Computed values

Ti3GeN2 in P63/mmc, no. 194 by r2SCAN => mean Bader charge (Ti) 1.59 e, mean Bader charge (Ge) -1.08 e, mean Bader charge (N) -1.85 e
Ca2Pt2InSn3 in Cm, no. 8 by r2SCAN => mean Bader charge (Ca) 1.39 e, mean Bader charge (Pt) -1.54 e, mean Bader charge (In) 0.16 e, mean Bader charge (Sn) 0.04 e
Hf2VS4 in C2/m, no. 12 by r2SCAN => mean Bader charge (Hf) 1.94 e, mean Bader charge (V) 1.31 e, mean Bader charge (S) -1.30 e
C11H16N4O5 in P21 by r2SCAN+rVV10 => mean Bader charge (C) 0.69 e, mean Bader charge (H) 0.25 e, mean Bader charge (O) -1.27 e, mean Bader charge (N) -1.29 e
La2Au12Si7 in P-3, no. 147 by r2SCAN => mean Bader charge (La) 1.68 e, mean Bader charge (Au) -0.68 e, mean Bader charge (Si) 0.69 e
Pd4Ga3Al in R3, no. 146 by r2SCAN => mean Bader charge (Pd) -0.85 e, mean Bader charge (Ga) 0.52 e, mean Bader charge (Al) 1.82 e
CsRb5H6 in C2/m by r2SCAN+rVV10 => mean Bader charge (Cs) 0.75 e, mean Bader charge (Rb) 0.77 e, mean Bader charge (H) -0.77 e
BaAs2 in P21/c, no. 14 by r2SCAN+rVV10 => mean Bader charge (Ba) 1.36 e, mean Bader charge (As) -0.68 e
Zr3CoNiPdAl3 in P-6, no. 174 by r2SCAN => mean Bader charge (Zr) 1.50 e, mean Bader charge (Co) -1.99 e, mean Bader charge (Ni) -2.98 e, mean Bader charge (Pd) -2.27 e, mean Bader charge (Al) 0.92 e
AgB2S4O16 in P-1, no. 2 by r2SCAN => mean Bader charge (Ag) 1.25 e, mean Bader charge (B) 2.46 e, mean Bader charge (S) 4.07 e, mean Bader charge (O) -1.40 e
K2Pr2IrO7 in R-3c by r2SCAN => mean Bader charge (K) 0.85 e, mean Bader charge (Pr) 2.20 e, mean Bader charge (Ir) 2.22 e, mean Bader charge (O) -1.19 e
TaFe2Ni9 in P4/mmm, no. 123 by r2SCAN => mean Bader charge (Ta) 1.36 e, mean Bader charge (Fe) 0.54 e, mean Bader charge (Ni) -0.27 e